At the r²SCAN level, ordered Mg0.5Zn0.5 (Pmma, #51) shows a unit-cell volume of 69.24 Å³ and a number of atoms in the cell of 4.